First-principles data

| Compound | Symmetry | Functional | B_0 [GPa] |
|---|---|---|---|
| LiAlSnPbO₆ | No. 146 | DFT-PBEsol | 114 |
| hafnium selenide (Hf₃Se₂) | No. 139 | rVV10 | 63 |